At the PBEsol level, Bi2O2Se (#139) shows a unit-cell volume (Z = 2) of 182.6 Å³ and a volume per atom of 18.26 Å³.
At the PBEsol level, ordered BaZr0.5Ti0.5O3 (#123) shows a unit-cell volume of 135.6 Å³ and a number of atoms in the cell of 10.
According to PBEsol, ScCuOS (#166) has a unit cell volume (hexagonal axes, Z = 6) of 318.7 Å³.
At the PBEsol level, Ta2NbW2Mo2 (#38) shows a cell volume (Z = 4) of 456.3 Å³ and a volume per atom of 16.30 Å³.
According to r²SCAN, PdGa (Pm-3m) has a volume of the unit cell of 29.16 Å³, a number of formula units Z of 1 and a volume per atom of 14.58 Å³.
According to optB86b-vdW, Mg3Au3Ge (#166) has a volume of the conventional unit cell (hexagonal axes) of 409.9 Å³ and a number of formula units Z of 3.
At the LDA level, GaGe2Sb (#122) shows a volume of the unit cell of 400.9 Å³, a number of atoms in the cell of 16 and a volume per atom of 25.06 Å³.
At the r²SCAN level, Mg2RhIn (Cmcm) shows a unit cell volume of 282.3 Å³ and a number of atoms in the cell of 16.
At the GFN1-xTB (tight binding) level, Si4Ge3C (#215) shows a unit cell volume (8 atoms) of 155.9 Å³ and a volume per atom of 19.49 Å³.
According to PBEsol, Mg2ZnCd3Se2Te4 (#5) has a volume of the conventional unit cell of 731.8 Å³, a number of atoms in the cell of 24 and a volume per atom of 30.49 Å³.
According to PBEsol, MgYScIn (F-43m) has a unit-cell volume (16 atoms) of 378.0 Å³ and a volume per atom of 23.63 Å³.
At the r²SCAN+rVV10 level, ThIr2H2 (#191) shows a cell volume of 65.65 Å³ and a number of atoms in the cell of 5.
At the PBEsol level, TaCrP8 (C2) shows a cell volume of 315.0 Å³, a number of formula units Z of 2 and a volume per atom of 15.75 Å³.
According to MACE-MPA-0 (machine-learned potential), Al5N2SbP2 (#8) has a conventional cell volume of 338.6 Å³, a number of formula units Z of 2 and a volume per atom of 16.93 Å³.
According to PBEsol, MoCu4Al3 (P4/mmm) has a unit cell volume of 103.9 Å³ and a number of formula units Z of 1.
At the optPBE-vdW level, Sc4Ru (I4/m) shows a volume of the conventional unit cell of 215.0 Å³ and a number of atoms in the cell of 10.
According to PBE, HfTaSi4 (#51) has a unit cell volume (12 atoms) of 189.4 Å³ and a volume per atom of 15.78 Å³.
At the PET-MAD-S 1.6 (machine-learned potential) level, Cu2PbSTeSe (#4) shows a cell volume (12 atoms) of 302.4 Å³.
According to r²SCAN, orthorhombic CaZrO3 (#62) has a volume of the conventional unit cell (Z = 4) of 258.0 Å³.
At the SevenNet-0 (machine-learned potential) level, BaPt2In (R-3m) shows a unit-cell volume (hexagonal axes, Z = 3) of 313.0 Å³.
According to PBE+D3(BJ), Sb2GeO5 (#44) has a cell volume (Z = 2) of 254.9 Å³.
At the r²SCAN level, RbSc2Cl6 (Fd-3m) shows a cell volume V of 2318 Å³ and a number of formula units Z of 8.
According to SevenNet-0+D3(BJ) (machine-learned potential), Sb2Si2O7 (C2/m) (remark: doubtful: it relaxed to a cell whose proportions differ from the given one's by over 8%) has a conventional cell volume (22 atoms) of 290.0 Å³.
At the PET-MAD-S 1.6 (machine-learned potential) level, antifluorite Mg2Sn (#225) shows a cell volume (12 atoms) of 307.7 Å³ and a volume per atom of 25.64 Å³.
According to PBEsol, AgCuZnSnSe4 (#1) has a unit cell volume of 579.7 Å³ and a number of atoms in the cell of 24.
According to r²SCAN, Sr2Ac3N3H4 (#139) has a volume of the conventional unit cell of 442.1 Å³, a number of formula units Z of 2 and a volume per atom of 18.42 Å³.
At the PET-OMat-S (machine-learned potential) level, D022-TiGa3 shows a unit cell volume (Z = 2) of 127.2 Å³.
According to r²SCAN, Ti3Mo4 (R3m) has a cell volume (hexagonal axes, 21 atoms) of 332.2 Å³.
At the rMS-RPBEl level, TaWIr6 (#187) shows a unit-cell volume (8 atoms) of 115.6 Å³ and a volume per atom of 14.45 Å³.
According to r²SCAN, Pd2ZnP (Pmn21) has a conventional cell volume (Z = 2) of 118.8 Å³.
At the r²SCAN level, Y2Cu2I (P-6m2) shows a unit cell volume of 121.9 Å³ and a number of formula units Z of 1.
According to r²SCAN+rVV10, VMnIrNi (#47) (remark: doubtful) has a conventional cell volume of 50.50 Å³, a number of atoms in the cell of 4 and a volume per atom of 12.62 Å³.